First-principles data

Rb2KNpF8 (I-4m2, tetragonal)
functional: HSE06
computed E_g^dir: 3.38 eV

CsAcNb2O7 (P4/mmm, tetragonal)
functional: HSE06
computed E_g^dir: 3.34 eV
computed band gap with SOC: 3.03 eV
computed minimum direct band gap with spin-orbit coupling: 3.19 eV

Cu2NiAlS4 (C2, monoclinic)
functional: HSE06
computed E_g^dir: 0.39 eV

BeGa2SnP4 (I-4)
functional: HSE06
computed E_g^dir: 2.11 eV